With r²SCAN with spin–orbit coupling, we obtain for holes in InSeS (space group P21/c) a largest ratio of power factor to scattering time at 300 K of 9.0 ×10¹⁰ W/(m K² s), a largest ratio of power factor to scattering time at 600 K of 23 ×10¹⁰ W/(m K² s) and a largest ratio of power factor to scattering time at 900 K of 34 ×10¹⁰ W/(m K² s).

With r²SCAN, we obtain for the (211) surface of skutterudite rhodium triphosphide (terminated by P over P, P and P) an E_vac − EF of 5.12 eV.

With r²SCAN+rVV10, we obtain for BaAg₂SbAs (space group P4/nmm, no. 129) a CIELAB lightness of 62, a color coordinate a* of -2, a yellowness (b*) of -10 and a CIE 1976 a,b chroma of 10.

Calculations on SrAg2SnSe2S2 (space group C2) with r²SCAN+rVV10 yield an electric field gradient Vzz at Sn of 1.52 ×10²¹ V/m², a η of the EFG at Sn of 0.77, an electric field gradient Vzz at Se of 26.1 ×10²¹ V/m², a η of the EFG at Se of 0.61, an electric field gradient Vzz at S of 11.2 ×10²¹ V/m² and a η of the EFG at S of 0.70.